DFT results

Ga8Mg2Pd in P4/mmm, tetragonal, neutral vacancy on the gallium sublattice (site 1 of 3), 33-atom cell, from the pure elements | r2SCAN (remark: doubtful: a reported test of magnetic order or of stability may not show what is said of it) | defect formation energy -0.51 eV
La7Pt2S2 in Imm2, orthorhombic | r2SCAN | ⟨V_Bader⟩(La) 27.0 Å^3 | ⟨V_Bader⟩(Pt) 33.9 Å^3 | ⟨V_Bader⟩(S) 28.4 Å^3
CoFe2Ir6 in P-31m, trigonal, +4.5% biaxial strain in the (0001) plane, other dimensions held | r2SCAN | minimum optical phonon frequency ω_min at the Γ point (imaginary modes negative) 17.44 cm^-1
MgZn4Zr in P6/mmm, hexagonal | r2SCAN | absorptive part of the interband relative permittivity at 0.5 eV 13 | absorptive part of the interband relative permittivity at 0.75 eV 12 | absorptive part of the interband relative permittivity at 1 eV 13 | absorptive part of the interband relative permittivity at 1.25 eV 16 | absorptive part of the interband relative permittivity at 1.5 eV 15 | absorptive part of the interband relative permittivity at 2 eV 20
bixbyite-type N2OZr2 in Ibca, orthorhombic, neutral vacancy on the nitrogen sublattice, N-rich | r2SCAN | defect formation energy 3.92 eV
Si, defect pair of boron on a lattice site and a native silicon interstitial | HSE06 | E_b (positive if bound) for B_Si′ + Si_i•• -> (B_Si-Si_i)• 1.13 eV | E_b (positive if bound) for B_Si′ + Si_i× -> (B_Si-Si_i)′ 0.65 eV
CuF6Sn in P-1, triclinic | r2SCAN | 24 component of the elastic stiffness tensor in Voigt notation -10.8 GPa | 25 component of the elastic stiffness tensor in Voigt notation 1.1 GPa | 26 component of the elastic stiffness tensor in Voigt notation -4.9 GPa | 34 component of the elastic stiffness tensor in Voigt notation 13.5 GPa | 35 component of the elastic stiffness tensor in Voigt notation -5.7 GPa | 36 component of the elastic stiffness tensor in Voigt notation -5.1 GPa
OSnTi3 in Cmcm, orthorhombic | r2SCAN | rigidity modulus 48.2 GPa | Young's modulus (Y) 130 GPa | negative ratio of transverse to axial strain 0.35 | crystal density 6.24 g/cm³ | hydrostatic bulk modulus 144 GPa | A^U 1.3
Gd2Ge2O7 in P-1, triclinic | r2SCAN shifted to the HSE06 gap | refractive index at 589 nm at 40° to the c axis 1.88 | n(589 nm) at 24° from the b axis 1.90 | 589 nm refractive index along an indicatrix axis inclined at 34° to a 1.91
CoTaZn2 in Fm-3m, cubic | r2SCAN | CIE 1976 a,b chroma 3 | lightness index L* 77 | CIE a* -2 | yellowness (b*) -1 | lowest plasma energy E_p over electric-field directions 2.98 eV | ratio of the two largest principal plasma energies (smaller/larger) 0.89
Ir2La3Si4 in C2/m, monoclinic | r2SCAN | ⟨V_Bader⟩(La) 21.7 Å^3 | ⟨V_Bader⟩(Ir) 28.1 Å^3 | ⟨V_Bader⟩(Si) 19.1 Å^3
amorphous Hf93La7 oxide | r2SCAN+rVV10 (remark: a learned potential made the glass) | clamped-ion relative permittivity 4.35 | static permittivity ε_s 21.7
Ca4Ni in Pm-3m, cubic | r2SCAN | total EPC strength λ 0.122 | electronic mean free path at T = 300 K 20.49 nm
Br6In3K2Rb in C2/m, monoclinic | r2SCAN+rVV10 | electron band mass 0.46 m0
C2GaHf4 in Cmcm, orthorhombic, (130) face | r2SCAN | E_vac − E_F 3.93 eV
AlFeHfRh in F-43m, cubic, (110) face, 8.6 Å film | HSE06 (remark: doubtful: it includes the strain energy of another functional's geometry) | surface energy σ 1.96 J m⁻²